* NTaTi [P3m1, trigonal]: PBEsol+DMFT at 600 K magnetic-ion share of the DMFT DOS at the gap edge where that share is smaller (0 if gapless or if a wide band sets the gap) 0.00 %
* AlAsCo4Mn2 [I41/amd, tetragonal], double counting: fixed, kelvin: 600: r2SCAN+DMFT at 600 K with a fixed double counting magnetic-ion share of the DMFT DOS at the gap edge where that share is smaller (0 if gapless or if a wide band sets the gap) 0.00 %
* B2FeMn2 [I-4m2, tetragonal], double counting: fixed, kelvin: 600: r2SCAN+DMFT at 600 K with a fixed double counting magnetic-ion share of the DMFT DOS at the gap edge where that share is smaller (0 if gapless or if a wide band sets the gap) 0.00 %
* Fe7Mn6 [R-3m, rhombohedral]: PBEsol+DMFT at 600 K with a fixed double counting magnetic-ion share of the DMFT DOS at the gap edge where that share is smaller (0 if gapless or if a wide band sets the gap) 0.00 %, average long-lived magnetic moment of the Mn atoms from DMFT 3.33 μB
* MoTi4 [I4/m, tetragonal], double counting: fixed, bands: r2scan, kelvin: 600: r2SCAN+DMFT at 600 K with a fixed double counting magnetic-ion share of the DMFT DOS at the gap edge where that share is smaller (0 if gapless or if a wide band sets the gap) 0.00 %
* Ni2Pd3 [C2/c, monoclinic], u: 6.8, double counting: fixed, bands: pbesol, kelvin: 600: PBEsol+DMFT at 600 K with U = 6.8 eV and a fixed double counting magnetic-ion share of the DMFT DOS at the gap edge where that share is smaller (0 if gapless or if a wide band sets the gap) 0.00 %
* Sr2La3Cr2Ti2N10 [I4/mmm]: PBEsol+DMFT at 600 K magnetic-ion share of the DMFT DOS at the gap edge where that share is smaller (0 if gapless or if a wide band sets the gap) 0.00 %
* L12 CoNi3: PBEsol+DMFT at 600 K with a fixed double counting magnetic-ion share of the DMFT DOS at the gap edge where that share is smaller (0 if gapless or if a wide band sets the gap) 0.00 %, average long-lived magnetic moment of the Co atoms from DMFT 1.33 μB
* C15FeNTi15 [R-3m, rhombohedral], double counting: fixed, bands: pbesol, kelvin: 600: PBEsol+DMFT at 600 K with a fixed double counting magnetic-ion share of the DMFT DOS at the gap edge where that share is smaller (0 if gapless or if a wide band sets the gap) 0.00 %
* Ce2MnN3 [Immm, orthorhombic], double counting: fixed, bands: pbesol, kelvin: 600: PBEsol+DMFT at 600 K with a fixed double counting and no 4f levels on trivalent Ce magnetic-ion share of the DMFT DOS at the gap edge where that share is smaller (0 if gapless or if a wide band sets the gap) 0.00 %
* bilayer Ruddlesden-Popper Mo2O7Sr3: r2SCAN+DMFT at 600 K magnetic-ion share of the DMFT DOS at the gap edge where that share is smaller (0 if gapless or if a wide band sets the gap) 0.00 %
* Al2Cr4Mn [I4/mmm, tetragonal], double counting: fixed, bands: r2scan, kelvin: 600: r2SCAN+DMFT at 600 K with a fixed double counting magnetic-ion share of the DMFT DOS at the gap edge where that share is smaller (0 if gapless or if a wide band sets the gap) 0.00 %
* B2Fe2Th [P6222, hexagonal]: PBEsol+DMFT at 600 K with a fixed double counting magnetic-ion share of the DMFT DOS at the gap edge where that share is smaller (0 if gapless or if a wide band sets the gap) 0.00 %
* Fe5Al8 [I-43m]: r2SCAN+DMFT at 600 K with a fixed double counting magnetic-ion share of the DMFT DOS at the gap edge where that share is smaller (0 if gapless or if a wide band sets the gap) 0.00 %
* Mn2Ni [I4/mmm, tetragonal]: PBEsol+DMFT at 600 K with a fixed double counting magnetic-ion share of the DMFT DOS at the gap edge where that share is smaller (0 if gapless or if a wide band sets the gap) 0.00 %
* Fe7Al3 [R-3m], double counting: fixed, bands: pbesol, kelvin: 600: PBEsol+DMFT at 600 K with a fixed double counting magnetic-ion share of the DMFT DOS at the gap edge where that share is smaller (0 if gapless or if a wide band sets the gap) 0.00 %, average long-lived magnetic moment of the Fe atoms from DMFT 1.32 μB
* Mn16Nb7Sn8Ta [F-43m, cubic]: r2SCAN+DMFT at 600 K with a fixed double counting magnetic-ion share of the DMFT DOS at the gap edge where that share is smaller (0 if gapless or if a wide band sets the gap) 0.00 %
* Nb3Fe8Al [P3m1]: PBEsol+DMFT at 600 K with a fixed double counting magnetic-ion share of the DMFT DOS at the gap edge where that share is smaller (0 if gapless or if a wide band sets the gap) 0.00 %, average long-lived magnetic moment of the Fe atoms from DMFT 0.81 μB
* Al8DyFe4 [I4/mmm, tetragonal], double counting: fixed, kelvin: 600: r2SCAN+DMFT at 600 K with a fixed double counting (remark: 4f levels left out) magnetic-ion share of the DMFT DOS at the gap edge where that share is smaller (0 if gapless or if a wide band sets the gap) 0.00 %
* CoPd3Ge2 [P-62m], double counting: fixed, bands: pbesol, kelvin: 600: PBEsol+DMFT at 600 K with a fixed double counting magnetic-ion share of the DMFT DOS at the gap edge where that share is smaller (0 if gapless or if a wide band sets the gap) 0.00 %
* Co4Rh5Zr [P4/m, tetragonal], double counting: fixed, bands: r2scan, kelvin: 600: r2SCAN+DMFT at 600 K with a fixed double counting magnetic-ion share of the DMFT DOS at the gap edge where that share is smaller (0 if gapless or if a wide band sets the gap) 0.00 %
* BaCu2O5Y [P4/mmm, tetragonal], double counting: following, bands: pbesol, kelvin: 600: PBEsol+DMFT at 600 K magnetic-ion share of the DMFT DOS at the gap edge where that share is smaller (0 if gapless or if a wide band sets the gap) 0.00 %
* monoclinic CuO, double counting: following, bands: r2scan, kelvin: 600: r2SCAN+DMFT at 600 K magnetic-ion share of the DMFT DOS at the gap edge where that share is smaller (0 if gapless or if a wide band sets the gap) 57 %
* Li7Ni2N3 [P-3m1], double counting: fixed, bands: r2scan, kelvin: 600: r2SCAN+DMFT at 600 K with a fixed double counting magnetic-ion share of the DMFT DOS at the gap edge where that share is smaller (0 if gapless or if a wide band sets the gap) 0.00 %
* V3Te [Pm-3n]: PBEsol+DMFT at 600 K with a fixed double counting magnetic-ion share of the DMFT DOS at the gap edge where that share is smaller (0 if gapless or if a wide band sets the gap) 0.00 %
* Cu2SiO4 [I41/amd], double counting: following, bands: r2scan, kelvin: 600: r2SCAN+DMFT at 600 K magnetic-ion share of the DMFT DOS at the gap edge where that share is smaller (0 if gapless or if a wide band sets the gap) 42 %
* Mg2VO4 [I41/amd]: r2SCAN+DMFT at 600 K magnetic-ion share of the DMFT DOS at the gap edge where that share is smaller (0 if gapless or if a wide band sets the gap) 79 %
* BaCoO5Sm2 [Immm, orthorhombic]: PBEsol+DMFT at 600 K (remark: 4f levels left out) magnetic-ion share of the DMFT DOS at the gap edge where that share is smaller (0 if gapless or if a wide band sets the gap) 21 %
* Ge2RuY2 [C2/m, monoclinic]: r2SCAN+DMFT at 600 K with a fixed double counting magnetic-ion share of the DMFT DOS at the gap edge where that share is smaller (0 if gapless or if a wide band sets the gap) 0.00 %
* Fe4HfNb [F-43m, cubic], double counting: fixed, bands: r2scan, kelvin: 600: r2SCAN+DMFT at 600 K with a fixed double counting magnetic-ion share of the DMFT DOS at the gap edge where that share is smaller (0 if gapless or if a wide band sets the gap) 0.00 %
* Fe3LuScV [P213, cubic]: PBEsol+DMFT at 600 K with a fixed double counting magnetic-ion share of the DMFT DOS at the gap edge where that share is smaller (0 if gapless or if a wide band sets the gap) 0.00 %
* BCo [Pnma, orthorhombic], double counting: fixed, bands: r2scan, kelvin: 600: r2SCAN+DMFT at 600 K with a fixed double counting magnetic-ion share of the DMFT DOS at the gap edge where that share is smaller (0 if gapless or if a wide band sets the gap) 0.00 %